Computed values

Q: What does PBEsol+D3(BJ) give for Ga4Te3Se3 in P1?
A: The cell volume is 262.1 Å³, the number of formula units Z is 1 and the volume per atom is 26.21 Å³.